Within vdW-DF-cx, orthorhombic CdAu$_4$Na$_2$S$_4$ in Ibam is found to have a volume of the unit cell of 958.7 Å³, a number of atoms in the cell of 44 and a volume per atom of 21.79 Å³.

tetragonal FeBrCl in P4/nmm was studied in DFT (PBE), where its cell volume equals 133.5 Å³ and its number of formula units Z equals 2.

Within r2SCAN+U, orthorhombic Mn$_{19}$O$_{20}$ in I222 is found to have a cell volume (78 atoms) of 1046 Å³ and a volume per atom of 13.41 Å³.

tetragonal ZnGa$_3$Ir$_4$ in P4/mmm was studied in PET-OMat-S (machine-learned potential), where its cell volume equals 113.4 Å³, its number of atoms in the cell equals 8 and its volume per atom equals 14.18 Å³.

Within DFT (PBE), NaCl-type sodium bromide is found to have a unit-cell volume of 219.4 Å³ and a number of atoms in the cell of 8.

Ti4ZnInO2 in P-6m2 was studied in hybrid DFT (HSE06), where its unit cell volume (8 atoms) equals 107.8 Å³.

Within PET-OMat-S (machine-learned potential), BaGa4Sn in P3m1 is found to have a unit-cell volume (6 atoms) of 152.0 Å³.

Within DFT (r2SCAN), MnFeB in Fmmm is found to have a volume of the conventional unit cell (24 atoms) of 223.7 Å³ and a volume per atom of 9.320 Å³.